First-principles data

Formula; Symmetry; Functional; Result
indium oxide; Pbcn; SevenNet-0 (machine-learned potential); "unit cell volume (Z = 4) 257.2 Å³; volume per atom 12.86 Å³"
RbTl2BS3; P21; r2SCAN+rVV10; "unit cell volume (14 atoms) 363.3 Å³; volume per atom 25.95 Å³"
BaPdAs; P213; GGA-PBEsol; "unit cell volume 302.2 Å³; number of atoms in the cell 12; volume per atom 25.18 Å³"
HfAg; P4/nmm; GGA-PBE; "unit cell volume 78.72 Å³; number of atoms in the cell 4"
MgZn2PBr3; Pm; GGA-PBEsol; unit cell volume (Z = 1) 186.1 Å³
Li4Zr2SiGeO10; P-4m2; GGA-PBEsol; "unit cell volume 200.9 Å³; number of formula units Z 1; volume per atom 11.16 Å³"
Na2MoCl5F; Cm; GGA-PBEsol; "unit cell volume 404.1 Å³; number of atoms in the cell 18"
LuAl3O6; P21/c; r2SCAN+rVV10; "unit cell volume 754.4 Å³; number of atoms in the cell 80"